DFT results

r²SCAN predicts that ordered LiHg0.5Zn0.5I2 (space group I-42m) has a total magnetic moment per atom of 0.0 μ_B/atom. r²SCAN gives AgInGa2 (space group C2/m) a partial DOS of Ag 4d states at EF per eV and Ag atom of 0.061, a partial DOS of In 5s states at EF per eV and In atom of 0.091, a partial DOS of In 5p states at EF per eV and In atom of 0.26, a partial DOS of Ga 4s states at EF per eV and Ga atom of 0.088 and a partial DOS of Ga 4p states at EF per eV and Ga atom of 0.31. r2SCAN+rVV10 gives LiH2At (space group Cmcm) a mdh* of 2.4 m_e, an effective density of states in the valence band at room temperature of 9.2e+19 cm^-3 and a ΔE(VB1–VB2) of 0.20 eV. r2SCAN with HSE06 band edges predicts that an Al_Zn center in ordered Cd0.75Zn0.25S (space group P-43m) (in the growth environment that most promotes this defect) has an energy of defect formation with the Fermi level at the gap centre of -0.76 eV. r2SCAN+U predicts that ZnMo8O10 (space group I41) has a conduction-band effective mass of 6.50 m_e. HSE06 predicts that RbTlCuCl4 (space group P21/m) has a magnitude of the largest Cu magnetic moment within atomic spheres of 0.67 μ_B. r²SCAN gives La4NiRh3 (space group Pmm2) a mean Bader atomic volume of lanthanum of 22.7 Å3, a mean Bader atomic volume of nickel of 21.1 Å3 and a mean Bader atomic volume of rhodium of 25.3 Å3. PET-MAD-S 1.6 (machine-learned potential) gives Fr3CsBr4F4 (space group Amm2) a GH of 8.63 GPa, an aggregate Young's modulus Y (VRH) of 23.19 GPa, a Voigt-Reuss-Hill Poisson ratio ν_VRH of 0.343, a longitudinal wave speed cL in a polycrystal of 2.632 km/s, a transverse acoustic velocity vT in polycrystalline form of 1.286 km/s and a Debye temperature from elastic constants of 135.8 K. r²SCAN predicts that LaMg2ZnP3 (space group P63/mmc) has a mean atomic volume of 23 Å³/atom. r²SCAN predicts that CaCoRuGe2 (space group I-4m2) (uniaxial strain ∥ [001]: +2.4%, transverse dimensions constant) has an avg. NN distance rNN of 2.549 angstrom, a minimum distance from Ca to its nearest neighbors of 3.213 angstrom and a longest Ca bond length in the first coordination shell of 3.320 angstrom. r2SCAN+rVV10 gives CuS2F (space group C2221) (300 K) a median heat-carrier speed in the least thermally conductive direction of 1.6 km/s and a median relaxation time τ of the heat carriers in the most thermally resistive direction of 4.5 ps. r²SCAN predicts that Cs2FeCr(CN)6 (space group Fm-3m) has a spontaneous magnetization of 0.090 T. HSE06 gives In2CuAg (space group Pm) (remark: doubtful) a mean Fermi speed of 10.04 10⁵ m/s. the Bethe-Salpeter equation (on r2SCAN's bands, from G0W0's gap) gives yttrium gallium garnet (space group Ia-3d) (gap: G0W0) a calculated E_opt (lowest bright exciton, QP gap from G0W0) of 5.75 eV. r²SCAN gives MgZrIr (space group Pnma) a formation enthalpy of -0.7 eV atom⁻¹. HSE06+D3(BJ) gives 1T-hafnium diselenide ([11-20] axis strained uniaxially by -2.4%) a mean atomic volume of 23 Å³/atom. r²SCAN predicts that LaFeNi3Cu (space group P-6m2) (remark: metallic, and in good metals electrons carry most of the heat) has a Pugh's ratio B/G of 2.25, a speed of sound (longitudinal) of 5.03 km/s, a transverse sound velocity of 2.66 km/s, a Debye sound velocity vD of 2.97 km/s, a characteristic Debye temperature Θ of 361 K and a κL,min of 0.96 W m⁻¹ K⁻¹. r²SCAN predicts that Hf3Al (space group Pm-3m) has a reflectance at a wavelength of 450 nm of 55 %, a reflectance at a wavelength of 550 nm of 62 %, a reflectance at a wavelength of 633 nm of 58 % and a reflectance at a wavelength of 650 nm of 56 %. HSE06 gives lead sesquioxide (space group P21/c) ([100] axis strained uniaxially by +1%) a calculated band-gap energy of 2.0 eV. r2SCAN+D3(BJ) predicts that AgNCO (space group P21/m) has a lowest zone-centre optic mode frequency (negative when imaginary) of 31.00 cm-1. r2SCAN+rVV10 predicts that a Cu(001)/MgGa2O4(001) (spinel structure) stack has an interlayer distance at the interface of 2.19 angstrom. HSE06 gives MgWPd6 (space group P4/mmm) (remark: without LO-TO splitting) a maximum zone-center phonon frequency (no LO-TO splitting) of 249 cm-1. r2SCAN+U gives MnP2O7 (space group P-1) (300 K) a lattice heat conductivity of 8.0 W m⁻¹ K⁻¹, a monoisotopic lattice thermal conductivity of 8.0 W m⁻¹ K⁻¹, a lattice contribution to the thermal conductivity with 100 nm grains of 5.7 W m⁻¹ K⁻¹, a thermal diffusivity due to phonons of 3.7 mm²/s, a CV/V of 2.15 MJ/(m³ K) and an anharmonic linewidth/frequency (heat-capacity-weighted, %) of 1.1. r²SCAN predicts that Ba11In6O3 (space group I4/mcm) (300 K) (remark: metallic, and in good metals electrons carry most of the heat; the lattice part leaves out scattering by electrons, so may be too high) has a lattice thermal conductivity along the a axis of 0.61 W m⁻¹ K⁻¹, a lattice contribution to the b-axis thermal conductivity of 0.61 W m⁻¹ K⁻¹ and a lattice thermal conductivity κl in the c direction of 0.65 W m⁻¹ K⁻¹. r2SCAN+D3(BJ) gives Hf2PS2 (space group R-3m) a lowest zone-centre optic mode frequency (negative when imaginary) of 77.63 cm-1. PBEsol predicts that TlMgScCl6 (space group P312) has a Debye temperature from elastic constants of 178.9 K. r²SCAN gives SrFePuN3 (space group P21/m) a VB1–VB2 splitting in the spin channel of the VBM of 0.13 eV. r²SCAN predicts that Hf2ZrPtAu2Al3 (space group Amm2) has a magnitude of CQ(Zr) of 26.2 MHz and a highest zero-field quadrupole resonance frequency of the Zr nuclei of 7.02 MHz. r2SCAN+U predicts that Ca2CoNb2O8 (space group C2/c) has a Curie temp. of 0.76 K, a mean-field ordering temperature of 8.9 K, a Weiss constant θ of 8.9 K and a bandwidth of the spin-wave dispersion of 3.7 meV. r2SCAN + spin-orbit coupling gives holes in In2S (space group P31m) (remark: The undoped crystal's own electrons and holes change the coefficient by 10 μV/K or more up to 10²⁰ per cm³ at 300 K, up to 10²⁰ at 600 K and up to 10²¹ at 900 K, and the second set's often at heavier doping and lower temperature too. Those values hang on the overlap, and on giving electrons and holes the same relaxation time. r2SCAN can close a real gap. HSE06 gives these bands no gap) a maximum PF/τ at room temperature of 12 ×10¹⁰ W/(m K² s), a maximum PF/τ at 600 K of 32 ×10¹⁰ W/(m K² s) and a maximum PF/τ at 900 K of 53 ×10¹⁰ W/(m K² s). r2SCAN+rVV10 gives C4H10Sb (space group P-1) a conduction-band effective mass of 0.22 m_e. r²SCAN predicts that Li2CaSiO4 (space group I-42m) (at 300 K) has a grain-interior phonon thermal conductivity parallel to a at 100 nm grain size of 6.9 W m⁻¹ K⁻¹, a lattice thermal conductivity along the b axis within a single 100 nm grain of 6.9 W m⁻¹ K⁻¹ and a grain-interior phonon thermal conductivity parallel to c at 100 nm grain size of 4.5 W m⁻¹ K⁻¹.